Simulation summary

Crystal & Space group & Theory & Result \\
\hline
Pt5Ag2Zn & I4/mmm & r2SCAN meta-GGA & density of states at the Fermi level with spin-orbit coupling 0.75 per eV per atom \\
orthorhombic ordered ZrTe$_{0.25}$S$_{0.75}$ & Pmm2 & MACE-MPA-0 (machine-learned potential) & formation enthalpy -1.32 eV/atom \\